First-principles data

Q: What does optPBE-vdW give for VSnO4 (I41md) (spins parallel)?
A: The density of states within about 0.4 eV of the Fermi level is 0.337 states/eV per atom, the spin polarisation near the Fermi level is 97.48 % and the largest spin moment on one atom is 1.002 μB.